formula  symmetry  functional  result
NbLiN2  #166  TASK  calculated Eg 1.47 eV
AcTcSi  P4/nmm  DFT-r2SCAN  intrinsic resistivity at 300 K 77.5 μΩ·cm